Calculated properties

- Y₅O₄(SeO₃)₂Cl₃ (space group C2/m, #12): r2SCAN meta-GGA energy offset between the first and second valence bands 0.00 eV
- NaSnBrF₂ (space group P2₁/m, #11): r2SCAN meta-GGA energy offset between the first and second valence bands 0.49 eV
- Ba₃MgRe₂N₆ (space group P-3m1, #164): r2SCAN meta-GGA energy offset between the first and second valence bands 0.60 eV
- K3Ac2ScS6 (space group C2/m): r²SCAN+rVV10 energy offset between the first and second valence bands 0.00 eV
- Ag₃(AsF₆)Cl₂ (space group C2/m, #12): r2SCAN meta-GGA energy offset between the first and second valence bands 0.11 eV
- BaAuH₂ (space group P2₁/c, #14): r2SCAN meta-GGA energy offset between the first and second valence bands 0.51 eV
- Cu₂ZnO₄ (space group I4₁/amd, #141): r2SCAN meta-GGA energy offset between the first and second valence bands 0.00 eV
- Sr₂IrNbO₆ (space group P2₁/m, #11): r2SCAN meta-GGA energy offset between the first and second valence bands 0.28 eV